## Mn(H2PO2)2 [R-3]
r²SCAN results
net magnetic moment: 0.00 μB per formula unit